Sn2MgY (space group I-42m, no. 121)
functional: r2SCAN meta-GGA
volume of the unit cell (Z = 8): 800.0 Å³

NbTaAg2O6 (space group R-3, no. 148)
functional: SevenNet-l3i5 (machine-learned potential)
volume of the unit cell (hexagonal axes): 377.0 Å³
number of formula units Z: 3